compound; symmetry; theory; result
monoclinic ZnTi2Te4; C2/m, no. 12; HSE06; "unit cell volume 344.0 Å³; number of atoms in the cell 14"
Cr8HfMo7F48; R-3; r²SCAN+U; "conventional cell volume (hexagonal axes) 2511 Å³; number of formula units Z 3; volume per atom 13.08 Å³"
YLuSi2O7; C2; SevenNet-0 (machine-learned potential); "unit cell volume 287.1 Å³; number of atoms in the cell 22"
hexagonal Pu3Br3F5; P-62m, no. 189; r²SCAN+U; "unit-cell volume 273.1 Å³; number of formula units Z 1"
Cu8PdAl15O32; C2/m; r²SCAN+U; unit cell volume (Z = 2) 1062 Å³
TbZrB4; P6/mmm; r2SCAN; "conventional cell volume 67.20 Å³; number of atoms in the cell 6"
tetragonal Na2BaSiSe4; I-42m, no. 121; PBEsol+D3; "unit cell volume 425.2 Å³; number of atoms in the cell 16; volume per atom 26.58 Å³"
MgScBS4; Pnma; r²SCANh; unit cell volume (Z = 4) 543.5 Å³
tetragonal SrZnCl4; I4_1/a, no. 88; SOGGA; "volume of the conventional unit cell 586.6 Å³; number of atoms in the cell 24; volume per atom 24.44 Å³"
hexagonal Ac3RuIr2Sn3; P-62m, no. 189; BEEF-vdW; "cell volume 227.6 Å³; number of formula units Z 1"
orthorhombic Ru; Fmm2, no. 42; LAK; conventional cell volume (12 atoms) 170.8 Å³
Rh3GaGe2; P6/mmm; MACE-MPA-0 (machine-learned potential); "conventional cell volume 101.0 Å³; number of atoms in the cell 6; volume per atom 16.84 Å³"
cubic RhCuAl2; Fm-3m, no. 225; r2SCAN; "unit-cell volume 210.5 Å³; number of formula units Z 4"
AuAlS2; P3m1; PET-OMat-S+D3(BJ) (machine-learned potential); cell volume (Z = 1) 71.15 Å³
orthorhombic HfNbWAl9; Fmm2, no. 42; HSEsol; "unit cell volume 745.2 Å³; number of atoms in the cell 48"
BeCdSi2As4; I-4; r²SCAN+rVV10; unit cell volume (Z = 2) 338.6 Å³